RuTa3S8 (Imm2) was studied in r2SCAN+rVV10, where its energy above hull (E_hull) equals 50 meV per atom, its cohesive energy equals 5.74 eV per atom, its DOS at the Fermi level equals 0.28 per eV per atom, its Sommerfeld constant without mass enhancement equals 8.0 mJ/(mol K²), its ρ equals 6.59 g/cc and its energy of formation including the spin-orbit interaction equals -1.039 eV per atom.

Within PBEsol+DMFT, IrPtCo6Si4 (Pm, #6) ((001) biaxial strain, ε = -1%) is found to have an electronic heat capacity coefficient of 46.90 mJ/(mol K²).